DFT results

## Tb₃CuSnS₇ (P6₃, hexagonal), Cu antisite on the Tb site
HSE06 results
remark: further charges may be stable; 4f levels left out
E(0/-1) - E_VBM: 0.38 eV
E_CBM - E(0/-1): 2.18 eV
E(-1/-2) - E_VBM: 1.13 eV
E_CBM - E(-1/-2): 1.43 eV
E(-2/-4) - E_VBM: 2.44 eV
E_CBM - E(-2/-4): 0.13 eV